Computed values

PBEsol gives Cd$_{2}$STe [Pmn2$_{1}$] a conventional cell volume of 232.9 Å³ and a number of formula units Z of 2.
PBEsol gives Fe5Ni2 [C2/m] a unit cell volume of 152.8 Å³ and a number of atoms in the cell of 14.